According to vdW-DF-cx, Rb2LaInTe4 (P2/m) has a volume of 37.9 Å³ per atom.